V₈Mn₂Fe (C2/m) / r2SCAN meta-GGA / unit cell volume (Z = 2) 274.3 Å³
CuHg2BSe4 (I-4) / r2SCAN meta-GGA / unit cell volume 359.0 Å³ / number of atoms in the cell 16 / volume per atom 22.44 Å³